First-principles data

## Ag$_2$ZnScF$_7$ in Imm2, orthorhombic
GW (G0W0@r2SCAN) results
calculated minimum direct band gap: 5.51 eV
quasi-particle pole strength at the valence band top: 0.80
quasiparticle weight at the conduction band minimum: 0.86
calculated band gap in the presence of spin-orbit coupling: 5.35 eV
calculated direct gap E$_g$,dir with spin-orbit coupling included: 5.44 eV